Simulation summary

r²SCAN run on dysprosium ruthenium silicide DyRuSi (space group P4/nmm, No. 129) finished: unit cell volume (6 atoms) = 114.1 Å³
r²SCAN+D4 run on wurtzite InN finished: unit cell volume (Z = 2) = 62.07 Å³, volume per atom = 15.52 Å³
SevenNet-l3i5 (machine-learned potential) run on Sr2HfZrO6 (space group P4/mmm) finished: unit cell volume = 144.9 Å³, number of formula units Z = 1
r²SCAN+U run on barium manganese oxide Ba2Mn2O5 (space group Ama2, No. 40) finished: unit cell volume (Z = 4) = 530.6 Å³, volume per atom = 14.74 Å³
GGA-PBE run on tungsten molybdenum chromium nitride W2MoCrN4 (space group Cm, No. 8) (remark: doubtful) finished: unit cell volume (Z = 2) = 156.0 Å³
r²SCAN run on Ga4PAsBi2 (space group Cm, No. 8) finished: unit cell volume = 424.2 Å³, number of formula units Z = 2, volume per atom = 26.51 Å³
MS2 run on potassium lithium niobium oxide KLiNb2O6 (space group R32, No. 155) finished: unit cell volume (hexagonal axes) = 358.8 Å³, number of atoms in the cell = 30, volume per atom = 11.96 Å³
r²SCAN+rVV10 run on Cs2PuBr2Cl4 (space group I4/mmm, No. 139) finished: unit cell volume (18 atoms) = 601.0 Å³